DFT results

PtSrAs (space group P6_3/mmc) by PBEsol + spin-orbit coupling => TCR at 300 K 0.34 % per K, electrical resistivity at 77 K 9.8 μΩ-cm, resistivity of a 8 nm nanowire along the most favorable of the three axes at 300 K 39 μΩ-cm, current-weighted carrier mean free path ℓ (300 K) 3.2 nm, τ_Drude (300 K) 4.9 fs, electronic heat conductivity λe at 300 K by the Wiedemann–Franz–Lorenz law 16 W/(m·K)
Sn2MgCaP4 (space group I-4) by LDA => harmonic mean of the directional hole effective masses 0.351 m_e
TaNdSr2O6 (space group P2_1/c), titanium dopant on a tantalum site (TiTa) by r2SCAN with HSE06 band edges (remark: further charges may be stable) => ZPL (e⁻ capture at q = 0) 4.08 eV, Franck–Condon shift for electron capture at charge 0 1.03 eV, mean energy of the phonons coupled to electron capture by a center of charge 0 53 meV, lower bound on the electron–phonon coupling strength (Huang–Rhys S) for electron capture at defect charge 0 19.4, classical barrier for nonradiative electron capture in the 0 charge state 2.26 eV, free-to-bound emission peak (radiative electron capture, initial q = 0) 3.05 eV
Sc2MgZn3 (space group P-3m1), (10-10) surface, ending in MgZn over ScZn by r²SCAN => electron work function 4.0 eV